First-principles data

We ran PET-MAD-S 1.6 (machine-learned potential) on Li2MgSn in P63/mmc and found that its unit cell volume (Z = 2) is 172.8 Å³ and its volume per atom is 21.60 Å³. We ran r²SCAN on NdNiSb2 in P4/nmm and found that its unit cell volume (8 atoms) is 189.0 Å³. We ran GGA-PBEsol on LaScIn6 in P4/mmm and found that its unit cell volume (8 atoms) is 192.8 Å³. We ran SevenNet-0 (machine-learned potential) on U2Pt2In in P42/mnm and found that its cell volume V (20 atoms) is 427.5 Å³. When La15Cu16InO48 in R3 is calculated with r2SCAN+U, the cell volume V (hexagonal axes) is 2762 Å³, the number of atoms in the cell is 240 and the volume per atom is 11.51 Å³. We ran HSEsol on Ti2ZrVGe2 in P-4m2 and found that its cell volume (6 atoms) is 97.76 Å³ and its volume per atom is 16.29 Å³. We ran r²SCAN on SrNi3ZnAl in P2/m and found that its unit-cell volume is 94.11 Å³ and its number of atoms in the cell is 6. When Zn3Ge2 in P4/mbm is calculated with r²SCAN, the unit-cell volume is 174.0 Å³, the number of atoms in the cell is 10 and the volume per atom is 17.40 Å³. When CaLa2BiN in P4/mmm is calculated with r2SCAN+rVV10, the unit cell volume is 127.5 Å³, the number of atoms in the cell is 5 and the volume per atom is 25.50 Å³. We ran vdW-DF-cx on Ca2PH in P3m1 and found that its volume of the conventional unit cell is 96.33 Å³, its number of atoms in the cell is 4 and its volume per atom is 24.08 Å³. We ran r²SCAN on Ce2Ga3Sn3 in Pmmm and found that its unit cell volume is 188.1 Å³, its number of formula units Z is 1 and its volume per atom is 23.51 Å³. We ran SevenNet-l3i5 (machine-learned potential) on ScNbSiGe in Pmc21 and found that its unit-cell volume (Z = 2) is 137.5 Å³. When BaSrHfPbO6 in Pmm2 is calculated with vdW-DF2, the cell volume V (10 atoms) is 163.6 Å³ and the volume per atom is 16.36 Å³. When Sc4ZrFe5 in P4/mmm is calculated with HSE06 (remark: doubtful: it relaxed to a cell whose proportions differ from the given one's by over 8%), the unit cell volume is 186.3 Å³ and the number of formula units Z is 1. When FeI4 in I-42m is calculated with r2SCAN+rVV10, the volume of the unit cell (10 atoms) is 376.1 Å³. We ran r2SCAN+U on Ga2TiF8 in C2/m and found that its volume of the unit cell (Z = 2) is 292.2 Å³ and its volume per atom is 13.28 Å³. We ran PET-OMat-S (machine-learned potential) on AgFeOS in R3m (remark: doubtful: it relaxed to a cell whose proportions differ from the given one's by over 8%) and found that its unit cell volume (hexagonal axes, 12 atoms) is 177.3 Å³. We ran WC on PtAu2Zn in P4/mmm and found that its volume of the conventional unit cell (4 atoms) is 63.17 Å³. When LaVMn2 in P4/nmm is calculated with r²SCAN, the unit cell volume is 475.9 Å³ and the number of atoms in the cell is 24. We ran GGA-PBE on InGaO3 in R3c and found that its volume of the unit cell (hexagonal axes, 30 atoms) is 345.5 Å³. We ran GGA-PBEsol on W2TiCr3 in Amm2 and found that its unit cell volume (12 atoms) is 160.1 Å³. We ran GGA-PBE on AlSb and found that its unit-cell volume (8 atoms) is 242.1 Å³ and its volume per atom is 30.26 Å³. When YNiSi3 in Cmmm is calculated with GGA-PBEsol, the cell volume V (Z = 4) is 318.8 Å³ and the volume per atom is 15.94 Å³. We ran PET-OMat-S (machine-learned potential) on Y2NiGe3 in P6/mmm and found that its cell volume (12 atoms) is 237.6 Å³.